Computed values

γ′-Ni$_4$N | PBEsol+DMFT | highest long-lived on-site d-electron moment in the paramagnetic (PM) phase 0.796 μB | largest instantaneous d-shell magnetic moment 1.070 μB
B20 CoSi (P2$_1$3) | PBEsol+DMFT | highest long-lived on-site d-electron moment in the paramagnetic (PM) phase 0.086 μB | largest instantaneous d-shell magnetic moment 1.315 μB | quasi-particle mass in units of the bare band mass 1.280
Mg2Mo3O8 (P63mc), Fe substituting for Mg (4-fold site), 1 in 4 | PBEsol+DMFT | highest long-lived on-site d-electron moment in the paramagnetic (PM) phase 3.747 μB | largest instantaneous d-shell magnetic moment 3.791 μB
NbAg$_5$Zn$_4$ (P4/mmm) | PBEsol+DMFT | highest long-lived on-site d-electron moment in the paramagnetic (PM) phase 0.178 μB | largest instantaneous d-shell magnetic moment 1.795 μB | quasi-particle mass in units of the bare band mass 1.067
BaMnSb$_2$ (P4/nmm) | PBEsol+DMFT | highest long-lived on-site d-electron moment in the paramagnetic (PM) phase 4.704 μB | largest instantaneous d-shell magnetic moment 4.737 μB
Mg$_3$VO$_4$ (Pm-3m), chromium at the vanadium position, 1 in 4 | PBEsol+DMFT | highest long-lived on-site d-electron moment in the paramagnetic (PM) phase 3.863 μB | largest instantaneous d-shell magnetic moment 3.909 μB